Computed values

* C$_5$H$_6$N$_2$O$_4$ in C2/c: r2SCAN+rVV10 hole mass (along b) 6.8 m_e, hole mass (at 14° from [10−1]) 9.6 m_e, hole mass (at 6° from [101]) 13 m_e
* Ba2ThMoO6 in I4/m: r2SCAN+U hole mass (in the ab plane) 8.3 m_e, hole mass (along c) 9.6 m_e
* CuMgYP$_2$ in P3m1: r²SCAN hole mass (in the ab plane) 0.25 m_e, hole mass (along c) 0.85 m_e
* ZnSm$_2$BaO$_5$ in Pnma: r²SCAN hole mass (along b) 0.62 m_e, hole mass (along a) 0.83 m_e, hole mass (along c) 11 m_e